Simulation summary

[rev-vdW-DF2] HfTeSCl2 [Cm] (remark: doubtful): hole mass (harmonic mean over directions) = 0.583 m_e
[r2SCAN] Rb2SrCdSb2 [P-4m2] (remark: doubtful): hole mass (harmonic mean over directions) = 0.785 m_e
[HSE06] ReSSe [F-43m]: hole mass (harmonic mean over directions) = 0.489 m_e
[LDA] argyrodite-type Li6PSe5Cl (remark: doubtful): hole mass (harmonic mean over directions) = 1.465 m_e
[r²SCAN+D3(BJ)] AlSnTe3 [P-31m]: hole mass (harmonic mean over directions) = 0.531 m_e
[MS0] AlB2P2Sb [P3m1]: hole mass (harmonic mean over directions) = 0.306 m_e
[rMGGAC] BaYSe2F [P4/mmm]: hole mass (harmonic mean over directions) = 0.515 m_e
[r²SCAN+D4] Li6PO5F [F-43m] (remark: doubtful): hole mass (harmonic mean over directions) = 4.411 m_e
[r²SCAN+D3(BJ)] C4H5BrN2O [P-1]: hole mass (harmonic mean over directions) = 3.225 m_e
[GAM] HgZn4SSe4 [I-4m2]: hole mass (harmonic mean over directions) = 0.222 m_e
[LDA] Ga2Se2S [I41md]: hole mass (harmonic mean over directions) = 0.404 m_e
[WC] CaCu2SiS4 [I-42m]: hole mass (harmonic mean over directions) = 0.805 m_e
[r²SCAN+D3(BJ)] HfSnS4 [C2/c], sheet, 2 layers (remark: doubtful): hole mass (harmonic mean over directions) = 0.726 m_e
[r2SCAN] BaSrSH2 [C2/m]: hole mass (harmonic mean over directions) = 0.665 m_e, shear modulus (Hill average) = 24.21 GPa, Young's modulus (Hill average) = 60.15 GPa, energy of mixing from Ba2SH2 and Sr2SH2 in the P-3m1 structure = 11.82 meV/atom, Poisson's ratio (Hill average) = 0.242, longitudinal speed of sound in a polycrystal = 4.409 km/s
[r2SCAN] RbNa5As2 [Immm] (remark: doubtful: the gap is so narrow that the bands may be inverted): hole mass (harmonic mean over directions) = 0.187 m_e
[PBEsol] Cs2HfCl2I4 [C2/m] (remark: doubtful): hole mass (harmonic mean over directions) = 1.298 m_e
[PBEsol] Cd5S3Te2 [I-4m2]: hole mass (harmonic mean over directions) = 0.176 m_e, shear modulus (Hill average) = 15.58 GPa, Young's modulus (Hill average) = 42.49 GPa, elastic constant C11 = 80.73 GPa, elastic constant C12 = 33.04 GPa
[r²SCAN+rVV10] InSbS2 [R3m]: hole mass (harmonic mean over directions) = 0.465 m_e
[r²SCAN+D3(BJ)] lithium tellurite [P321]: hole mass (harmonic mean over directions) = 2.244 m_e
[r2SCAN] CdN6 [C2]: hole mass (harmonic mean over directions) = 2.363 m_e, highest zone-centre vibration of the computed cell = 2187 cm⁻¹
[r²SCAN+rVV10] SnMoS4 [Cm] (remark: doubtful: the gap is so narrow that the bands may be inverted): hole mass (harmonic mean over directions) = 0.848 m_e
[AM05] Ga2Zn2O5 [P-3m1] (remark: doubtful): hole mass (harmonic mean over directions) = 1.257 m_e
[HSE06] Na2LiWO3H3 [R3] (remark: doubtful): hole mass (harmonic mean over directions) = 8.176 m_e
[rMS-RPBEl] Al2Ga4SeS5 [Cm]: hole mass (harmonic mean over directions) = 0.622 m_e